DFT results

Q: What does r2SCAN meta-GGA give for intermetallic Ag₅Al₆ [C2/m, no. 12]?
A: The incompressibility is 102 GPa.

Task: estimate the r2SCAN meta-GGA result for a (111) slab of gadolinium copper oxide (GdCu₂O₄) [C2/c, no. 15] (Cu-terminated, with O beneath, from the bulk band edges).
Answer: E_vac − E_CBM 4.33 eV

Q: What does r²SCAN with HSE06 band edges give for Mo on As's site in SrAs2O6 [P-31m]?
A: The (0/+) charge transition level above the VBM is 3.00 eV and the (0/+) charge transition level below the CBM is 2.59 eV.

Task: estimate the r2SCAN meta-GGA result for AmS₂O₉ [P-1, no. 2].
Answer: calculated smallest valence-to-conduction band separation at the same k-point 1.27 eV and calculated band gap including spin-orbit coupling 1.31 eV

Task: estimate the r²SCAN+rVV10 with HSE06 band edges result for an antimony-for-tin substitution in ordered CdSnAs₀.₅P₁.₅ [C2, no. 5].
Answer: (0/+) charge transition level above the VBM 0.96 eV and (0/+) charge transition level below the CBM 0.01 eV

Q: What does r2SCAN meta-GGA give for radium gadolinium niobium oxide (Ra₂GdNbO₆) [Fm-3m, no. 225]?
A: The calculated band gap is 3.33 eV.

Task: estimate the r²SCAN+U result for triplite (manganese(II) phosphate fluoride).
Answer: heat of formation -2.57 eV/atom

Task: estimate the PET-OMAD-S (machine-learned potential) result for MgHgZnSe3 [Cm].
Answer: incompressibility 52 GPa